Computed values

Q: What does DFT-LDA give for MgCd5S4Se2 in Pmm2?
A: The volume of the conventional unit cell is 296.9 Å³, the number of atoms in the cell is 12 and the volume per atom is 24.74 Å³.

Task: estimate the SG4 result for Mo2Sc4AsTe in Cmmm.
Answer: volume of the conventional unit cell 324.4 Å³ and number of atoms in the cell 16

Q: What does DFT (PBEsol) give for Sc3Rh2Cu in P2/m?
A: The volume of the conventional unit cell is 97.79 Å³ and the number of formula units Z is 1.

Task: estimate the DFT (PBEsol) result for Hf8N5 in P-4m2.
Answer: volume of the conventional unit cell 181.0 Å³ and number of atoms in the cell 13

Task: estimate the r2SCAN meta-GGA result for AlIn3O6 in R-3.
Answer: volume of the conventional unit cell (hexagonal axes) 709.8 Å³ and number of formula units Z 6

Task: estimate the BEEF-vdW result for Cr5B3 in I4/mcm.
Answer: volume of the conventional unit cell (32 atoms) 294.7 Å³

Q: What does HSE06 hybrid DFT give for Ga2La2O2Se3S in Pmc21?
A: The volume of the conventional unit cell is 398.0 Å³ and the number of atoms in the cell is 20.

Q: What does r2SCAN meta-GGA give for Ba3Mg2In3 in Cmcm?
A: The volume of the conventional unit cell is 1131 Å³ and the number of formula units Z is 4.

Task: estimate the HSE06 hybrid DFT result for AlIn2P2As in P1.
Answer: volume of the conventional unit cell (Z = 1) 147.3 Å³ and volume per atom 24.56 Å³

Q: What does r²SCAN+rVV10 give for CsGeBr2Cl in Cm?
A: The volume of the conventional unit cell is 336.9 Å³, the number of atoms in the cell is 10 and the volume per atom is 33.69 Å³.

Q: What does DFT (PBEsol) give for Hg4Cd2Te3SSe2 in P1?
A: The volume of the conventional unit cell is 368.5 Å³, the number of atoms in the cell is 12 and the volume per atom is 30.71 Å³.

Task: estimate the r²SCAN+rVV10 result for Bi2Ca2Sr2S in I4/mmm.
Answer: volume of the conventional unit cell 469.3 Å³ and number of formula units Z 2

Q: What does r²SCAN+rVV10 give for Zn2HgF6 in P-31m?
A: The volume of the conventional unit cell is 116.9 Å³ and the number of atoms in the cell is 9.

Task: estimate the WC result for Rb3Bi in P63/mmc.
Answer: volume of the conventional unit cell 395.4 Å³ and number of atoms in the cell 8

Q: What does DFT (PBEsol) give for Sr2CaWO6 in Fm-3m?
A: The volume of the conventional unit cell is 561.1 Å³ and the number of formula units Z is 4.

Q: What does r2SCAN meta-GGA give for HfSH2 in R3m?
A: The volume of the conventional unit cell (hexagonal axes) is 130.5 Å³, the number of formula units Z is 3 and the volume per atom is 10.87 Å³.

Task: estimate the rev-vdW-DF2 result for Re2Mo2SSe7 in P3m1.
Answer: volume of the conventional unit cell 237.4 Å³ and number of formula units Z 1

Q: What does r²SCAN+rVV10 give for strontium zirconate in R3m?
A: The volume of the conventional unit cell (hexagonal axes) is 213.0 Å³ and the number of atoms in the cell is 15.

Q: What does DFT (PBE) give for Zn3O2Se in Imm2?
A: The volume of the conventional unit cell (12 atoms) is 183.8 Å³.

Q: What does MACE-MPA-0 (a learned potential that was trained on PBE), at its own relaxed structure and not DFT's give for ottemannite tin sesquisulfide?
A: The volume of the conventional unit cell is 506.0 Å³ and the number of atoms in the cell is 20.

Task: estimate the WC result for IrPdSrGe2 in I-4m2.
Answer: volume of the conventional unit cell 191.5 Å³ and number of atoms in the cell 10

Q: What does r²SCAN+U+rVV10 give for CoCu2SbO5 in C2/m?
A: The volume of the conventional unit cell (72 atoms) is 869.0 Å³.

Q: What does r2SCAN meta-GGA give for TiLi2S3 in P-1?
A: The volume of the conventional unit cell is 197.2 Å³, the number of atoms in the cell is 12 and the volume per atom is 16.43 Å³.

Q: What does r2SCAN meta-GGA give for Mn2Cr6V in C2/m?
A: The volume of the conventional unit cell is 236.9 Å³ and the number of formula units Z is 2.